First-principles data

According to r²SCAN, L12 Ag3In has a plasma energy ħω_p of 8.6 eV, a v_F,rms of 1.34 ×10⁶ m/s, a logarithmic average phonon frequency ω_log of 8.5 meV, a ħω̄_2 of 10 meV, an electron-phonon coupling constant λ times mean square phonon energy of 39 meV² and a phonon energy at which the cumulative electron-phonon coupling λ(ω) reaches half its total of 9.0 meV.

At the HSE06+D3(BJ) level, 1T-tantalum diselenide (P-3m1, #164) (+0.8% [11-20] uniaxial strain) shows a min. optical phonon freq. at Γ (imag. as negative) of 163.3 cm-1.

At the r2SCAN+rVV10 level, monoclinic Li2GeSe2 (P2_1/m, #11) shows a theoretical density of 3.49 g/cm^3, a ΔE vs. competing phases of 69 meV atom⁻¹ and an atomisation energy per atom of 3.45 eV atom⁻¹.

According to r2SCAN+rVV10, orthorhombic AuSbO4 (Cmmm, #65) has an average electron effective mass of 1.30 m₀.

According to r2SCAN+rVV10, triclinic Hg2NpO4 (P-1, #2) (calculated at 300 K) has a 50% quantile of the κ_L-weighted phonon frequency distribution for a 100 nm grain size of 60 cm-1 and a 90% quantile of the κ_L-weighted phonon frequency distribution for a 100 nm grain size of 349 cm-1.

At the HSE06+SOC level, CdSiAsP (I212121) shows a thermoelectric power of the undoped crystal at 900 K with density-of-states scattering of -701 uV/K.

According to r²SCAN, orthorhombic Ti3WIr2 (Cmmm, #65) has a CIELAB lightness L* of 84, a CIELAB red-green coordinate a* of -2, a colour coordinate b* of 5 and a chroma C* of 5.

According to r2SCAN+rVV10, trigonal Ac2SnCl2 (P-3m1, #164) has a convex hull distance ΔE_hull of 12 meV atom⁻¹, an atomisation energy per atom of 4.73 eV atom⁻¹, a theoretical density of 6.35 g/cm^3 and a formation energy E_f calculated with spin–orbit coupling (SOC) of -1.973 eV atom⁻¹.

According to r²SCAN, tetragonal LaIr4B4 (P4_2/n, #86) has an average net Bader charge per La atom of 1.70 e, an average net Bader charge per Ir atom of -0.57 e and an average net Bader charge per B atom of 0.14 e.

At the HSE06 level, NaLiThBr6 (P-31c) shows a computed lowest direct bandgap of 5.39 eV, a computed band gap with SOC of 5.28 eV and a computed minimum direct band gap with spin-orbit coupling of 5.32 eV.

At the r²SCAN level, Y3Ni6Zn5 (Immm) shows an interband contribution to ε_2 at 3 eV of 12 and an interband contribution to ε_2 at 5 eV of 5.3.

At the r2SCAN+SOC level, orthorhombic Ba2PbSi2O6(SO4) (Pnma, #62) shows a SOC-induced valence-band spin splitting of 0.00 meV, an α (VB spin splitting) of 0.00 eV Å, a spin-orbit-induced spin splitting in the conduction band of 0.00 meV and a conduction band spin splitting parameter α_c of 0.00 eV Å.